At the r2SCAN, from the optical spectrum level, ScZrP (Pnma) shows a Drude plasma frequency of 2.52 eV.
At the r2SCAN, from the optical spectrum level, cubic In1 Pd2 Tl1 (Fm3̄m) shows a Drude plasma frequency of 6.94 eV.
According to r2SCAN, from the optical spectrum, cubic Ir2 Lu1 (Fd3̄m) has a Drude plasma frequency of 2.85 eV.
At the PBEsol, from the optical spectrum level, Na2Hg3PbBi4 (P4/mmm) (wavelength: 633, thickness: 10) shows a Drude plasma frequency of 5.33 eV.